Calculated properties

AlS<sub>3</sub>Y (Pnma, orthorhombic), p-type carriers / r2SCAN + SOC / peak τ-scaled power factor σS²/τ at room temperature under the constraint abs(S) ≥ 100 μV K⁻¹ 5.9 ×10¹⁰ W/(m K² s)
Mg<sub>5</sub>Sb<sub>4</sub>Sr (P-3m1, trigonal), electron transport / HSE06 + SOC / maximum power factor divided by relaxation time at room temperature 16 ×10¹⁰ W/(m K² s) / maximum power factor divided by relaxation time at 600 K 33 ×10¹⁰ W/(m K² s) / maximum power factor divided by relaxation time at 900 K 48 ×10¹⁰ W/(m K² s)
As<sub>3</sub>Cd<sub>2</sub>SbSn<sub>2</sub> (C2, monoclinic), electron transport / r2SCAN + SOC (remark: The undoped crystal's own electrons and holes change the coefficient by 10 μV/K or more up to 10¹⁸ per cm³ at 300 K, up to 10¹⁸ at 600 K and up to 10¹⁹ at 900 K, and the second set's often at heavier doping and lower temperature too. Those values hang on the gap, and on giving electrons and holes the same relaxation time. r2SCAN usually makes a gap too narrow. HSE06 gives these bands a gap of 0.11 eV) / maximum power factor divided by relaxation time at room temperature 0.77 ×10¹⁰ W/(m K² s) / maximum power factor divided by relaxation time at 600 K 4.6 ×10¹⁰ W/(m K² s) / maximum power factor divided by relaxation time at 900 K 13 ×10¹⁰ W/(m K² s)
As<sub>2</sub>CaGa<sub>2</sub>O<sub>7</sub> (R32, rhombohedral), electron transport / HSE06 + SOC / maximum power factor divided by relaxation time at room temperature 14 ×10¹⁰ W/(m K² s) / maximum power factor divided by relaxation time at 600 K 25 ×10¹⁰ W/(m K² s) / maximum power factor divided by relaxation time at 900 K 30 ×10¹⁰ W/(m K² s)
Bi<sub>2</sub>O<sub>7</sub>Ti<sub>2</sub> (C2/m, monoclinic), p-type carriers / HSE06 + SOC / maximum power factor divided by relaxation time at room temperature 8.5 ×10¹⁰ W/(m K² s) / maximum power factor divided by relaxation time at 600 K 20 ×10¹⁰ W/(m K² s) / maximum power factor divided by relaxation time at 900 K 29 ×10¹⁰ W/(m K² s)
KPt<sub>2</sub>Se<sub>3</sub> (R-3m, rhombohedral), p-type carriers / HSE06 + SOC / maximum power factor divided by relaxation time at room temperature 12 ×10¹⁰ W/(m K² s) / maximum power factor divided by relaxation time at 600 K 24 ×10¹⁰ W/(m K² s) / maximum power factor divided by relaxation time at 900 K 31 ×10¹⁰ W/(m K² s)
Ca[B(OH)<sub>4</sub>]<sub>2</sub>·2H<sub>2</sub>O (P2/c, monoclinic), electron transport / HSE06 + SOC / maximum power factor divided by relaxation time at room temperature 3.1 ×10¹⁰ W/(m K² s) / maximum power factor divided by relaxation time at 600 K 8.5 ×10¹⁰ W/(m K² s) / maximum power factor divided by relaxation time at 900 K 16 ×10¹⁰ W/(m K² s)
P<sub>2</sub>S<sub>6</sub>Tl<sub>2</sub> (Immm, orthorhombic), electron transport / HSE06 + SOC / maximum power factor divided by relaxation time at room temperature 14 ×10¹⁰ W/(m K² s) / maximum power factor divided by relaxation time at 600 K 28 ×10¹⁰ W/(m K² s) / maximum power factor divided by relaxation time at 900 K 35 ×10¹⁰ W/(m K² s)
BaS<sub>3</sub> (P2<sub>1</sub>2<sub>1</sub>2, orthorhombic), p-type carriers / r2SCAN + SOC (remark: The undoped crystal's own electrons and holes change the coefficient by 10 μV/K or more up to 10¹⁸ per cm³ at 900 K, and the second set's often at heavier doping and lower temperature too. Those values hang on the gap, and on giving electrons and holes the same relaxation time. r2SCAN usually makes a gap too narrow. HSE06 gives these bands a gap of 1.98 eV) / maximum power factor divided by relaxation time at room temperature 13 ×10¹⁰ W/(m K² s) / maximum power factor divided by relaxation time at 600 K 20 ×10¹⁰ W/(m K² s) / maximum power factor divided by relaxation time at 900 K 21 ×10¹⁰ W/(m K² s)
Cd2Os(CN)6 (P-31m), holes / r2SCAN + SOC / maximum power factor divided by relaxation time at room temperature 4.2 ×10¹⁰ W/(m K² s) / maximum power factor divided by relaxation time at 600 K 9.4 ×10¹⁰ W/(m K² s) / maximum power factor divided by relaxation time at 900 K 11 ×10¹⁰ W/(m K² s)
Ca<sub>2</sub>FN (Fd-3m, cubic), p-type carriers / HSE06 + SOC (remark: The holes are so heavy that they may hop rather than move in bands, which the calculation assumes) / maximum power factor divided by relaxation time at room temperature 32 ×10¹⁰ W/(m K² s) / maximum power factor divided by relaxation time at 600 K 34 ×10¹⁰ W/(m K² s) / maximum power factor divided by relaxation time at 900 K 34 ×10¹⁰ W/(m K² s)
BiInTe<sub>2</sub> (R3m, rhombohedral), electron transport / HSE06 + SOC / peak τ-scaled power factor σS²/τ at 600 K under the constraint abs(S) ≥ 100 μV K⁻¹ 55 ×10¹⁰ W/(m K² s)
C<sub>3</sub>Mg<sub>2</sub> (C2/m, monoclinic), electron transport / HSE06 + SOC / maximum power factor divided by relaxation time at room temperature 11 ×10¹⁰ W/(m K² s) / maximum power factor divided by relaxation time at 600 K 30 ×10¹⁰ W/(m K² s) / maximum power factor divided by relaxation time at 900 K 56 ×10¹⁰ W/(m K² s)
CuInTeS (Cc), holes / r2SCAN + SOC (remark: The undoped crystal's own electrons and holes change the coefficient by 10 μV/K or more up to 10¹⁸ per cm³ at 600 K and up to 10¹⁹ at 900 K, and the second set's often at heavier doping and lower temperature too. Those values, of which some even have their sign reversed, hang on the gap, and on giving electrons and holes the same relaxation time. r2SCAN usually makes a gap too narrow. HSE06 gives these bands a gap of 1.00 eV) / maximum power factor divided by relaxation time at room temperature 12 ×10¹⁰ W/(m K² s) / maximum power factor divided by relaxation time at 600 K 36 ×10¹⁰ W/(m K² s) / maximum power factor divided by relaxation time at 900 K 59 ×10¹⁰ W/(m K² s)
defect chalcopyrite CdGa<sub>2</sub>Se<sub>4</sub> (I-4, tetragonal), p-type carriers / r2SCAN + SOC / peak τ-scaled power factor σS²/τ at room temperature under the constraint abs(S) ≥ 100 μV K⁻¹ 11 ×10¹⁰ W/(m K² s)
SrC<sub>2</sub>O<sub>4</sub>·H<sub>2</sub>O (P-1, triclinic), electron transport / r2SCAN + SOC / maximum power factor divided by relaxation time at room temperature 7.8 ×10¹⁰ W/(m K² s) / maximum power factor divided by relaxation time at 600 K 9.1 ×10¹⁰ W/(m K² s) / maximum power factor divided by relaxation time at 900 K 8.1 ×10¹⁰ W/(m K² s)